| compound | symmetry | case | measured | functional | remark | result |
|---|---|---|---|---|---|---|
| LiCo2Ge | Fm-3m | - | - | SCAN | - | electronic density of states near the Fermi level (within about 0.2 eV) 0.368 states/eV per atom; average vF 5.649 10⁵ m/s |
| TaS₂ | - | atomically thin sheet, bilayer, 0° twist, S atop S | - | rev-vdW-DF2 | - | electronic density of states near the Fermi level (within about 0.2 eV) 0.757 states/eV per atom; interlayer binding energy of the bilayer 0.275 J/m2 |
| hcp Re | P6₃/mmc, #194 | - | shear modulus 180 GPa (polycrystal), Young's modulus 469 GPa (hcp, 293 K), C11 612.6 GPa (single crystal, 298 K), C12 270 GPa (single crystal, 298 K, adiabatic) | DFT-PBEsol | - | electronic density of states near the Fermi level (within about 0.2 eV) 0.830 states/eV per atom; average vF 5.788 10⁵ m/s; Hill shear modulus 189.7 GPa; Young's modulus (Voigt–Reuss–Hill average) 490.3 GPa; elastic tensor component C11 656.5 GPa; elastic tensor component C12 289.6 GPa |
| Li2AgGe | F-43m | - | - | MS2 | - | electronic density of states near the Fermi level (within about 0.2 eV) 0.262 states/eV per atom; average vF 9.674 10⁵ m/s |
| AgCo₂Al | P4/mmm, #123 | - | - | DFT (LDA) | - | electronic density of states near the Fermi level (within about 0.2 eV) 1.163 states/eV per atom; average vF 2.020 10⁵ m/s; spin polarisation of the electronic states near the Fermi level -70.46 %; maximum site-projected spin moment 0.928 Bohr magnetons |
| VTi₂CN₂ | I4/mmm, #139 | - | - | DFT (r2SCAN) | - | electronic density of states near the Fermi level (within about 0.2 eV) 0.398 states/eV per atom; Hill shear modulus 206.2 GPa; Young's modulus (Voigt–Reuss–Hill average) 502.1 GPa; elastic tensor component C11 603.0 GPa; elastic tensor component C12 202.9 GPa; elastic tensor component C13 129.8 GPa |
| Be₂Ge | Fm3̄m, #225 | - | - | DFT-PBE | - | electronic density of states near the Fermi level (within about 0.2 eV) 0.100 states/eV per atom |
| face-centered cubic Pd | - | under 8 GPa | Pd (Fm-3m) at ambient pressure: plasma energy 5.67 eV (from infrared Drude fit, optical) | DFT-PBEsol | - | electronic density of states near the Fermi level (within about 0.2 eV) 2.050 states/eV per atom; average vF 3.103 10⁵ m/s; intraband plasma frequency ωp (isotropic average) 7.749 eV; product of resistivity and electron mean free path, averaged over directions 3.933 10⁻¹⁶ Ω m² |
| Au | Fm-3m | - | plasma energy 8.83 eV (optical constants) | LDA+SOC | - | electronic density of states near the Fermi level (within about 0.2 eV) 0.308 states/eV per atom; average vF 12.49 10⁵ m/s; intraband plasma frequency ωp (isotropic average) 8.614 eV; product of resistivity and electron mean free path, averaged over directions 8.361 10⁻¹⁶ Ω m² |
| Ca₂N | R3̄m, #166 | - | - | WC | - | electronic density of states near the Fermi level (within about 0.2 eV) 0.298 states/eV per atom; average vF 4.608 10⁵ m/s |
| IrRu | P3̄m1, #164 | - | - | DFT-PBE | - | electronic density of states near the Fermi level (within about 0.2 eV) 0.889 states/eV per atom; average vF 5.211 10⁵ m/s |
| hexagonal VB₂ | - | under 15 GPa | - | DFT-PBE | - | electronic density of states near the Fermi level (within about 0.2 eV) 0.380 states/eV per atom; average vF 5.155 10⁵ m/s |
| In2GaAs2Sb | P3m1 | - | - | DFT-PBE | - | electronic density of states near the Fermi level (within about 0.2 eV) 0.067 states/eV per atom |
| rock-salt TiC | Fm-3m | - | - | MS2 | - | electronic density of states near the Fermi level (within about 0.2 eV) 0.130 states/eV per atom |
| LiPt | P-6m2 | - | - | PBE+SOC | doubtful | electronic density of states near the Fermi level (within about 0.2 eV) 0.307 states/eV per atom |
| A15 AlMo₃ | - | - | - | DFT-PBE | - | electronic density of states near the Fermi level (within about 0.2 eV) 0.428 states/eV per atom |